Simulation summary

According to r2SCAN+rVV10, rhombohedral RbNa2YCl6 in #146 has a number of electrons in occupied 4p states per Rb atom of 6.0, a barycentre of the filled part of the Rb 4p band referenced to the valence band edge Ev of -8.17 eV, a number of electrons in occupied 4d states per Y atom of 1.6, a number of electrons in occupied 3p states per Cl atom of 5.6 and a barycentre of the filled part of the Cl 3p band referenced to the valence band edge Ev of -0.95 eV.
According to HSE06 hybrid DFT, δ-Ho2Si2O7 in #62 (remark: 4f levels left out) has a calculated minimum vertical gap between the valence and conduction bands of 6.94 eV.
According to r2SCAN meta-GGA, a (101)-oriented θ-CuGa2 surface (Ga-terminated, with Cu beneath) has a surface formation energy of 0.8 J m-2.
According to PBEsol+DMFT, monoclinic KPbCoH6 in #8 has a long-time d-shell moment in the paramagnet (maximum over sites) of 0.026 μB and a largest instantaneous d-shell magnetic moment of 1.231 μB.
According to r2SCAN+rVV10 with HSE06 band edges, the single-layer MoTe2/RuO2(110) interface (remark: this method failed a lab check: a barrier's change between two contacts, against spectra) has an electron Schottky barrier of 1.06 eV and a hole Schottky barrier of 0.314 eV.
According to r2SCAN+rVV10 shifted to the HSE06 gap, cubic Th3Sb4 in #220 has a direct contribution to the absorption coefficient at 589 nm of 40 per μm and a limiting efficiency of a 0.5-micrometre-thick solar cell based on the direct absorption spectrum of 2.4 %.
According to r2SCAN meta-GGA, SrCuSn in P-6m2 has an average partial charge on strontium by Bader partitioning of 1.39 e, an average partial charge on copper by Bader partitioning of -0.52 e and an average partial charge on tin by Bader partitioning of -0.87 e.
According to r2SCAN meta-GGA, tetragonal Fe3Pd12Al in #123 has a Fe 3d projected DOS at the Fermi level (states/eV per Fe atom) of 0.31, a Pd 4d projected DOS at the Fermi level (states/eV per Pd atom) of 0.47 and an Al 3p projected DOS at the Fermi level (states/eV per Al atom) of 0.13.
According to r2SCAN meta-GGA, monoclinic CsTl3F6 in #14 has an energy above the convex hull of 17 meV per atom, a cohesive energy per atom of 3.42 eV atom⁻¹, a crystal density of 6.61 g/cm³ and a formation energy E_f calculated with spin–orbit coupling (SOC) of -2.146 eV atom⁻¹.
At the r2SCAN meta-GGA level, rhombohedral ordered Mg0.2Zn0.8S0.4Se0.6 in #160 shows a minimum optical phonon frequency ω_min at the Γ point (imaginary modes negative) of 37.38 cm-1, an average ε∞ of 5.589, a zero-frequency electronic refractive index (directional average) of 2.364 and a signed birefringence (nε − nω) of -0.049.
At the HSE06 hybrid DFT level, KTlAl2Br8 in R-3 shows a calculated Eg of 5.6 eV.
According to r2SCAN+rVV10, tetragonal NbP(001) with an antifluorite Rh2P(111) overlayer has a minimum distance across the interface d_min of 2.59 angstrom.
According to HSE06 hybrid DFT, orthorhombic RbAg(HF2)2 in #23 has a calculated Eg of 4.7 eV.
According to r2SCAN meta-GGA, Mg3Hf2ZrN6 in C2/m has a minimum hafnium–nitrogen bond distance d_min of 2.20 angstrom, a minimum zirconium–nitrogen bond distance d_min of 2.22 angstrom and a minimum magnesium–nitrogen bond distance d_min of 2.27 angstrom.
According to r2SCAN meta-GGA, orthorhombic Lu2Co2Zn in #65 has a calculated Eg of 0.0 eV.
According to r2SCAN meta-GGA, trigonal Y3NiRh2 in #164 has a N(EF) of 0.51 per eV per atom.
At the r2SCAN meta-GGA level, tetragonal MgHf3Ru2 in #123 shows a real relative permittivity (n² − k²) at 633 nm of -0.71 and an imaginary part of the dielectric constant at a wavelength of 633 nm of 30.
At the r2SCAN+rVV10 level, orthorhombic Y3InS in #62 shows a S quadrupolar coupling constant CQ (absolute value) of 1.37 MHz and a highest pure quadrupole resonance frequency of sulfur of 0.697 MHz.
At the HSE06 hybrid DFT level, hexagonal Sr3AlN3 in #176 shows a calculated minimum vertical gap between the valence and conduction bands of 1.45 eV, a crystal density of 4.12 g/cm³ and a decomposition energy (negative if stable) of 63 meV per atom.
According to r2SCAN + SOC, holes in the valence band of tetragonal CuAuIn2Se4 in #121 (remark: The undoped crystal's own electrons and holes change the coefficient by 10 μV/K or more up to 10¹⁹ per cm³ at 300 K, up to 10²⁰ at 600 K and up to 10²⁰ at 900 K, and the second set's often at heavier doping and lower temperature too. Those values, of which some even have their sign reversed, hang on the gap, and on giving electrons and holes the same relaxation time. r2SCAN usually makes a gap too narrow. HSE06 gives these bands a gap of 0.22 eV) has a peak τ-scaled power factor σS²/τ at 300 K under the constraint abs(S) ≥ 100 μV K⁻¹ of 12 ×10¹⁰ W/(m K² s).
According to BLYP, TiTaFeIr in F-43m (remark: doubtful: it includes the strain energy of another functional's geometry) has a formation energy of -0.5 eV atom⁻¹.
According to AM05, pyrope (Mg3Al2Si3O12) (remark: without LO-TO splitting) has a highest Γ-point phonon frequency of 1040 cm-1.
At the r2SCAN+U level, MgMnP2O7 in P-1 shows a formation energy of -2.7 eV atom⁻¹.
According to r2SCAN+rVV10, triclinic C10H11FeN4O3S in #2 has an average QTAIM atomic volume of Fe of 11.0 Å^3, an average QTAIM atomic volume of C of 9.7 Å^3, an average QTAIM atomic volume of O of 16.7 Å^3, an average QTAIM atomic volume of N of 13.5 Å^3, an average QTAIM atomic volume of H of 6.2 Å^3 and an average QTAIM atomic volume of S of 28.8 Å^3.